First-principles data

At the SevenNet-l3i5+D3(BJ) (machine-learned potential) level, CaLa2O4 (space group Fd-3m) shows a cell volume (Z = 8) of 1029 Å³. At the r2SCAN level, CuSc6S4 (space group Cmcm) shows a cell volume (44 atoms) of 817.1 Å³. At the PET-OMat-S (machine-learned potential) level, Au6Cu5In (space group P2/m) shows a cell volume of 189.1 Å³ and a number of atoms in the cell of 12. At the PET-OMat-S (machine-learned potential) level, half-Heusler HfNiSi shows a cell volume of 192.0 Å³, a number of atoms in the cell of 12 and a volume per atom of 16.00 Å³. At the r2SCAN+rVV10 level, AgCuAl4 (space group P3m1) shows a cell volume of 91.54 Å³, a number of atoms in the cell of 6 and a volume per atom of 15.26 Å³. According to r2SCAN, MnFeCo2 (space group P4/mmm) has a cell volume (Z = 1) of 45.88 Å³. At the rSCAN level, B2 TaRu shows a cell volume of 31.47 Å³ and a number of atoms in the cell of 2. According to MACE-MPA-0 (machine-learned potential), La2SnO2 (space group I4/mmm) has a cell volume of 236.0 Å³ and a number of formula units Z of 2. According to PBEsol, Ge3As4 (space group P-43m) has a cell volume of 163.0 Å³, a number of atoms in the cell of 7 and a volume per atom of 23.29 Å³. According to PBEsol, K2WAgBr6 (space group Fm-3m) has a cell volume (40 atoms) of 1182 Å³. At the r2SCAN level, Cu5MgO8 (space group P-1) shows a cell volume (Z = 1) of 142.8 Å³. According to MACE-MPA-0 (machine-learned potential), Al4GeO8 (space group C2/m) has a cell volume (26 atoms) of 265.4 Å³. According to r2SCAN+U, Ra3Sr2Fe3O12 (space group R3) has a cell volume (hexagonal axes) of 877.2 Å³ and a number of formula units Z of 3. At the PBEsol level, Ti2V2CN3 (space group Cmmm) shows a cell volume of 143.7 Å³, a number of atoms in the cell of 16 and a volume per atom of 8.982 Å³. According to r2SCAN, SrAg2Sn2 (space group P4/nmm) has a cell volume (Z = 2) of 255.1 Å³. At the HSEsol level, Al5P3Se3 (space group Pmm2) shows a cell volume (Z = 1) of 242.6 Å³. At the MACE-MPA-0+D3(BJ) (machine-learned potential) level, Th2NAsO (space group P1) shows a cell volume of 388.6 Å³ and a number of atoms in the cell of 20. At the PET-OMat-S (machine-learned potential) level, MnFe2Ni (space group C2/m) shows a cell volume (8 atoms) of 89.97 Å³. According to PET-OMAD-S (machine-learned potential), Sc2InY2N5 (space group C2/m) has a cell volume of 254.1 Å³ and a number of atoms in the cell of 20. At the r2SCAN+rVV10 level, Co(OH)Cl (space group P63mc) shows a cell volume (Z = 2) of 97.36 Å³. According to r2SCAN+rVV10, TaSnSe4 (space group P2/m) has a cell volume of 150.5 Å³ and a number of atoms in the cell of 6. At the SevenNet-0 (machine-learned potential) level, BaCu2 (space group Cmmm) shows a cell volume (Z = 2) of 153.5 Å³. At the r2SCAN+rVV10 level, HfGeS4 (space group C2/m) shows a cell volume (Z = 4) of 557.0 Å³. At the r2SCAN level, Hf3SnS8 (space group R-3m) (remark: doubtful) shows a cell volume (hexagonal axes, Z = 3) of 837.1 Å³ and a volume per atom of 23.25 Å³. At the HSE06 level, ordered Cs0.25Rb0.5Na0.25F (space group Imm2) shows a cell volume (16 atoms) of 357.0 Å³. At the r2SCAN level, Y2ZrIr3 (space group P-3m1) shows a cell volume (6 atoms) of 115.6 Å³. According to rev-vdW-DF2, Ga2NP (space group P-6m2) has a cell volume of 71.83 Å³ and a number of formula units Z of 1. At the r2SCAN+rVV10 level, MgAl3C2N (space group P63/mmc) shows a cell volume (Z = 2) of 153.4 Å³. According to r2SCAN, Rh5Pt12Ag (space group C2/m) has a cell volume (36 atoms) of 541.4 Å³. At the LDA level, Ba2ScGaO4F2 (space group I4/mmm) shows a cell volume (20 atoms) of 261.1 Å³. According to r2SCANh, BeBr2 (space group Ibam) has a cell volume (12 atoms) of 348.4 Å³ and a volume per atom of 29.03 Å³. According to r2SCAN, La6Mn4P4O7 (space group P-4m2) has a cell volume (Z = 1) of 384.7 Å³.